First-principles data

Mn5Sn7 (space group I4mm) was studied in r²SCAN, where its cell volume V equals 509.8 Å³ and its number of atoms in the cell equals 24. Cu3Cd6In3Sn2S14 (space group P1) was studied in r²SCAN+rVV10, where its cell volume V (Z = 2) equals 1308 Å³ and its volume per atom equals 23.36 Å³. Within rVV10, bismuth sulfobromide (BiSBr) (space group P2_1/m) is found to have a cell volume V of 184.3 Å³ and a number of formula units Z of 2. Within PET-OMAD-S+D3(BJ) (machine-learned potential), Ga4B3As7 (space group R3m) is found to have a cell volume V (hexagonal axes) of 761.7 Å³ and a number of atoms in the cell of 42. Within PBEsol, NbAuAl (space group P-6m2) is found to have a cell volume V of 49.70 Å³ and a number of formula units Z of 1. CdMgS2 (space group P3m1) was studied in PBEsol, where its cell volume V equals 94.65 Å³ and its number of formula units Z equals 1. Ta2Nb2C3 (space group C2/m) was studied in r²SCAN, where its cell volume V (14 atoms) equals 174.6 Å³. Hg2Cd2S3Se (space group Pmm2) was studied in r²SCAN, where its cell volume V equals 213.0 Å³ and its number of atoms in the cell equals 8. Within r²SCAN+rVV10, RbAlC (space group C2/m) is found to have a cell volume V (12 atoms) of 279.0 Å³ and a volume per atom of 23.25 Å³. Rh3Sn (space group Fmmm) was studied in HSE06, where its cell volume V (Z = 4) equals 238.7 Å³ and its volume per atom equals 14.92 Å³. Within SCAN, selenium tetrachloride (SeCl4) (space group C2/c) is found to have a cell volume V of 2223 Å³, a number of formula units Z of 16 and a volume per atom of 27.79 Å³. Within PBE+D3(BJ), MoSeTe (space group P6_3mc) is found to have a cell volume V of 130.8 Å³, a number of formula units Z of 2 and a volume per atom of 21.79 Å³.